First-principles data

Formula & Symmetry & Theory & ε_1 at 633 nm & Im(ε) at 633 nm \\
\hline
monoclinic CuAu3ZnGa & P21/m, #11 & r²SCAN & -18 & 17 \\
monoclinic Sr2Ca2Ga3 & C2/m, #12 & r²SCAN & -7.0 & 14 \\
NiPdGa & P4/nmm & r²SCAN & -2.7 & 18 \\
tetragonal Ti3VRh12 & P4/mmm, #123 & r²SCAN & 0.89 & 50 \\
monoclinic Y3Cu4In7 & C2/m, #12 & r²SCAN & -5.1 & 20 \\
orthorhombic CaLaCuSi3 & Fmmm, #69 & r²SCAN & 9.1 & 17 \\
rhombohedral Ca4Zn3 & R-3m, #166 & r²SCAN & -7.8 & 6.7 \\
tetragonal ZrZn7 & P4/mmm, #123 & r²SCAN & -2.8 & 37 \\
tetragonal La4Pt3Ga16 & P4/mmm, #123 & r²SCAN & -2.1 & 30 \\
hexagonal CrRu3 & P63/mmc, #194 & r²SCAN & 14 & 56 \\
orthorhombic CaCu3Ge & Cmcm, #63 & r²SCAN & -11 & 15 \\
BaCaZn & P4/nmm & r2SCAN+rVV10 & -10 & 10 \\
monoclinic LaAgZn11 & C2/m, #12 & r²SCAN & -13 & 34 \\
tetragonal Cs3In2Br7 & I4/mmm, #139 & r2SCAN+rVV10 & 2.1 & 0.07 \\
tetragonal LaRuIrB2 & I-4m2, #119 & r²SCAN & 10 & 13 \\
orthorhombic Ti3AlO & Cmcm, #63 & r²SCAN & 3.8 & 21 \\